formula & space group & case & theory & remark & result \\
\hline
cubic V6FeSn & Pm-3, #200 & - & r²SCAN & - & log moment slope with log volume 3.74; hydrostatic bulk modulus 166 GPa \\
CaAgBiF6 & P42nm & holes & HSE06 with spin–orbit coupling & The holes are so heavy that they may hop rather than move in bands, which the calculation assumes & highest power factor over relaxation time (300 K) 8.2 ×10¹⁰ W/(m K² s); highest power factor over relaxation time (600 K) 8.0 ×10¹⁰ W/(m K² s); highest power factor over relaxation time (900 K) 6.5 ×10¹⁰ W/(m K² s) \\
zinc-blende MnSe & F-43m & - & r2SCAN shifted to the HSE06 gap & - & onset of direct absorption at 10 per μm 3.80 eV; direct absorption at 589 nm 0.00 per μm; efficiency of an ideal solar cell 0.5 μm thick by direct absorption 1.1 % \\
monoclinic Na3Mg2NpO6 & C2/m, #12 & - & r²SCAN & - & hole mass (along b) 19 m_e; hole mass (at 4° from c) 38 m_e; hole mass (at 4° from the normal to the bc plane) 40 m_e \\